Q: What does r2SCAN meta-GGA give for Ba6Nb2O11 (P1)?
A: The Psp is 8.3 μC/cm², the switching energy barrier ΔE (upper limit) is 28.7 meV per atom, the upper bound on the polar well depth is -0.7 meV per atom, the upper bound on the ideal switching field is 127 MV/cm and the energy difference ΔE (non-polar reference minus polar structure) is -0.7 meV per atom.

Q: What does r2SCAN meta-GGA give for BaNbVO6 (P3)?
A: The Psp is 2.9 μC/cm², the switching energy barrier ΔE (upper limit) is 29.5 meV per atom, the upper bound on the polar well depth is 29.5 meV per atom, the upper bound on the ideal switching field is 184 MV/cm and the energy difference ΔE (non-polar reference minus polar structure) is 29.5 meV per atom.